Task: estimate the r2SCAN meta-GGA result for TiMo3Fe8 [P3m1].
Answer: per-atom electron population of the occupied Ti(3d) states 2.8, DOS-weighted average of E − EF over occupied Ti 3d states -1.78 eV, per-atom electron population of the occupied Mo(4d) states 5.4, DOS-weighted average of E − EF over occupied Mo 4d states -2.21 eV, per-atom electron population of the occupied Fe(3d) states 6.7 and DOS-weighted average of E − EF over occupied Fe 3d states -2.65 eV

Q: What does rVV10 give for InAl3Se4 [P63mc] (at 1.5 GPa)?
A: The lowest optical phonon frequency at Γ (imaginary shown as negative) is 15.63 cm^-1.

Task: estimate the HSE06 hybrid DFT result for O on N's site in LiSr2(CN2)Br3 [Fd-3m].
Answer: (1+/1-) defect level above the top of the valence band 3.76 eV and (1+/1-) defect level below the bottom of the conduction band 1.46 eV

Q: What does r2SCAN with HSE06 band edges give for antisite antimony on the germanium sublattice (SbGe) in GeO6SbSc [No. 102] (in the growth that favours it most) (remark: further charges may be stable)?
A: The formation energy E_f of the defect with charge +1 for a Fermi level at the top of the valence band is -2.66 eV and the formation energy E_f of the defect with charge -1 for a Fermi level at the top of the valence band is 4.95 eV.

Q: What does r2SCAN meta-GGA give for MgNaO2Rb [No. 15]?
A: The principal component of the electric field gradient at the rubidium site is 4.99 ×10²¹ V/m², the ηQ(Rb) is 0.43, the magnitude of CQ(Rb) is 16.1 MHz, the maximum rubidium nuclear quadrupole resonance (NQR) frequency is 8.30 MHz, the principal component of the electric field gradient at the sodium site is 2.31 ×10²¹ V/m² and the ηQ(Na) is 0.36.

Q: What does r2SCAN meta-GGA give for neodymium digermanate [No. 227]?
A: The formation energy from the elements is -2.70 eV/atom.

Q: What does r2SCAN meta-GGA give for Al3La2Zn [No. 69]?
A: The (ρλ)_max (worst transport axis) is 25.0 ×10⁻¹⁶ Ω m².

Task: estimate the r2SCAN meta-GGA result for AsGeLaNi2 [No. 129].
Answer: interband part of Im ε(ω) at a photon energy of 0.5 eV 44, interband part of Im ε(ω) at a photon energy of 0.75 eV 33, interband part of Im ε(ω) at a photon energy of 1 eV 22, interband part of Im ε(ω) at a photon energy of 1.25 eV 16, interband part of Im ε(ω) at a photon energy of 1.5 eV 14 and interband part of Im ε(ω) at a photon energy of 2 eV 13

Task: estimate the r2SCAN+rVV10 result for a-Ge32P12S38Te18 (remark: a learned potential made the glass).
Answer: average Born effective charge of Ge 2.29 e, average Born effective charge of P 0.45 e, average Born effective charge of S -1.71 e and average Born effective charge of Te -0.74 e

Q: What does r2SCAN with HSE06's shift give for amorphous 94.2GeO2-5.8Ga2O3 (mol%) (remark: a learned potential made the glass)?
A: The calculated Tauc band gap is 4.50 eV and the n(633 nm) is 1.660.

Task: estimate the r2SCAN+rVV10 result for Immm Rb2PtS2(001) on Cmc21 Y3GaO6(110).
Answer: ideal work of separation 0.907 J m-2, shortest interatomic distance across the interface 2.69 angstrom and potential step due to the interface dipole -1.87 eV

Q: What does WC give for BeCdHgSe3 [No. 156] (remark: doubtful: the gap is so narrow that the bands may be inverted)?
A: The mh* (harmonic average over directions) is 0.090 mₑ.

Task: estimate the r2SCAN with HSE06 band edges result for a vacancy on the oxygen sublattice (VO) in KMgO9P3 [No. 188] (site 12l at 0.07 0.41 0.12) (remark: further charges may be stable).
Answer: photoluminescence linewidth at 300 K for recombination of a conduction-band electron with the defect in charge state +1 1.00 eV

Q: What does DFT (PBEsol) give for AgN2P [No. 122] (at 12 GPa)?
A: The static εr is 10.8.

Task: estimate the r2SCAN+rVV10 result for LiPo2Ra [No. 129].
Answer: mean atomic volume 35.5 Å^3/atom

Task: estimate the r2SCAN with HSE06 band edges result for a nitrogen substitutional on oxygen (NO) in Cu2O4Sr [No. 88] (in equilibrium with the phases into which the crystal would decompose).
Answer: defect formation energy E^f for a mid-gap Fermi level 3.83 eV